compound	space group	theory	remark	total spin moment [μB/formula unit]
tetragonal CaAu2Ge2	I4/mmm	DFT-PBE	-	0.00
cubic HfOs3B	Pm-3m	DFT-r2SCAN	-	0.00
Rb2ZrO2S	Cmcm	r²SCAN+rVV10	-	0.00
Sc2TiO5	Cmc21	DFT-HSE06	-	0.00
orthorhombic BaNiO3	Pnma	r²SCAN+U	-	0.00
trigonal Zr2NbC3	P-3m1	DFT-r2SCAN	-	0.00
L11 PtCo	R-3m	DFT-PBEsol	-	2.09
trigonal MgMn(OH)2Cl2	P3m1	r²SCAN+U+rVV10	-	0.00
tolbachite (CuCl2)	C2/m	rVV10	in its own antiferromagnetic order	0.00
trigonal SrZn2F6	P-31m	DFT-r2SCAN	-	0.00
monoclinic CsK2Gd3F12	Cm	PBE+U	another spin order may be lower	21.01
monoclinic TiCoNi4Al8	P2/m	DFT-r2SCAN	another spin order may be lower	1.88
monoclinic CoNi2Cu5	C2/m	SCAN	another spin order may be lower	2.38
tetragonal MnCoSn4	I422	DFT-r2SCAN	-	0.00
CaCePaO5F	Cm	DFT-r2SCAN	-	0.00
orthorhombic NaTiF4	Cmmm	DFT-r2SCAN	the magnetic order is undecided	1.00
Ac3S4	Pnma	r²SCAN+rVV10	-	0.00
tetragonal V2O2Se	I4_1md	DFT-r2SCAN	another spin order may be lower	3.08
gamma-Ni2SiO4	-	DFT-HSE06	-	0.00
monoclinic Cs2PbSn	C2/c	r²SCAN+rVV10	-	0.00
Pd2TiIn	Fm-3m	LAK	-	0.00
monoclinic ZnCoF4	C2/c	r²SCAN+U	-	0.00
NaTlFeSc2S5	P3m1	DFT-r2SCAN	-	0.00
tetragonal NaTa25Te6Se4	P4	r²SCAN+rVV10	-	0.00
K3Na2Mn5O10	P21/m	r²SCAN+U+rVV10	-	0.00
Ca3MoO6	P21/c	HSEsol	-	0.00
hexagonal Na2In3Sn2B4N4	P-6m2	DFT-PBEsol	-	0.00
triclinic In8Ge6O21(BO3)(PO4)	P1	DFT-r2SCAN	-	0.00
orthorhombic IrZnGa	Fdd2	DFT-r2SCAN	-	0.00
LiPF6	P42nm	DFT-r2SCAN	-	0.00
CaHf4TiCo4NiSb6	P3m1	DFT-r2SCAN	-	0.00
cubic CrMn2Ni	Fm-3m	LDA (VWN)	doubtful; another spin order may be lower	4.36